{"compound": "KCr5S8", "space_group": "C2/m", "method": "r²SCAN", "E_above_hull [meV atom⁻¹]": 0.0, "cohesive energy (E_coh) [eV/atom]": 4.14, "calculated density [g/cc]": 3.55}
{"compound": "C8H12S2", "space_group": "Cmce", "method": "r2SCAN+rVV10", "E_above_hull [meV atom⁻¹]": 143, "cohesive energy (E_coh) [eV/atom]": 4.39, "calculated density [g/cc]": 1.44}
{"compound": "RbSF5", "space_group": "Pnma", "method": "r²SCAN", "E_above_hull [meV atom⁻¹]": 0.0, "cohesive energy (E_coh) [eV/atom]": 3.29, "calculated density [g/cc]": 3.07}
{"compound": "C7H13BCl3NTi", "space_group": "P2_1", "method": "r2SCAN+rVV10", "E_above_hull [meV atom⁻¹]": 126, "cohesive energy (E_coh) [eV/atom]": 4.46, "calculated density [g/cc]": 1.57}